crystal, theory, interface separation energy [J m⁻²], minimum atom–atom distance between film and substrate [Å], interface dipole barrier [eV]
tin selenide (100) [Pnma] on zinc telluride (110), r2SCAN+rVV10, 0.24, 3.60, -0.06